Formula & Symmetry & System & Method & Remark & Result \\
\hline
rhombohedral Zn$_2$InN & #166 & - & PBEsol & - & phonon-limited resistivity at 300 K 32.4 μΩ cm \\
Fm-3m CaF2(111) on Pbam Ca2SnO4(010) & - & - & r²SCAN+rVV10 & - & work of separation 0.990 J/m²; shortest distance across 2.27 Å; interface dipole 0.978 eV \\
monoclinic PbGe(PO$_4$)$_2$ & #15 & (111) slab, top layer 2 O, then Pb, from the bulk band edges & r2SCAN & - & surface ionization energy 8.23 eV \\
Mg2Ga2Se4S & P-3m1 & at 600 K & r²SCAN+rVV10 & - & median free path (heat carriers) 14 nm; median speed (heat carriers) 2.2 km/s; median lifetime (heat carriers) 6.1 ps \\
orthorhombic La$_2$YZnTe$_5$ & #36 & - & r²SCAN+rVV10 & - & calculated band gap 0.00 eV \\
Y2NiN2 & I4/mmm & - & r2SCAN & - & field gradient Vzz (Y) 8.21 ×10²¹ V/m²; field gradient's asymmetry (Y) 0.00; field gradient Vzz (Ni) -5.93 ×10²¹ V/m²; field gradient's asymmetry (Ni) 0.00; quadrupole coupling size (Ni) 23.2 MHz; highest NQR line (Ni) 11.6 MHz \\
tetragonal diindium tritelluride & #109 & Te self-interstitial (Te$_\text{i}$) & r²SCAN+rVV10 with HSE06 band edges & further charges may be stable & zero phonon line (hole capture at charge -2) 1.35 eV; relaxation energy (hole capture at charge -2) 0.34 eV; mean phonon energy (hole capture at charge -2) 10 meV; lower bound on the Huang Rhys factor (hole capture at charge -2) 32.4; classical barrier to nonradiative capture (hole capture at charge -2) 0.75 eV; emission peak if radiative (hole capture at charge -2) 1.01 eV \\
rhombohedral La$_2$MgSiO$_6$ & #148 & T/K = 600 & r2SCAN & - & cubic forces at classical thermal displacements percent of harmonic 16; four phonon percent of heat carrying phonons scattering 17; tunnelling percent of conductivity 23 \\
orthorhombic Ag$_2$Cu$_4$Pt & #44 & - & SOGGA & - & density of states within about 0.2 eV of the Fermi level 0.331 states/eV per atom \\
orthorhombic Sc$_2$Ni$_3$B$_6$ & #65 & - & r2SCAN & - & interband ε2 (0.5 eV) 51; interband ε2 (0.75 eV) 39; interband ε2 (1 eV) 34; interband ε2 (1.25 eV) 35; interband ε2 (1.5 eV) 30; interband ε2 (2 eV) 18 \\
Y3InO6 & R-3 & Zr on Y's site, in the growth that favours it most & r²SCAN with HSE06 band edges & - & formation energy with Fermi level in mid gap -0.16 eV \\
orthorhombic CsPbF$_5$ & #74 & - & r2SCAN & - & r2SCAN gap without the coupling 3.73 eV \\
cubic hafnium(IV) nitride & - & carriers: electrons & a thermal average over PBEsol's bands (fitted to HSE06's, with spin-orbit coupling) & - & electrons' conductivity mass on HSE06's bands 0.420 mₑ \\
orthorhombic Ba$_2$CrThTe$_7$ & #62 & - & r²SCAN+rVV10 & - & quadrupole coupling size (Th) 975 MHz; highest NQR line (Th) 259 MHz \\
orthorhombic LGSe & #33 & - & r2SCAN & - & energy of formation -1.05 eV/atom \\
trigonal Co$_4$Cr$_2$O$_9$ & #150 & - & r2SCAN & - & energy of formation -1.68 eV/atom \\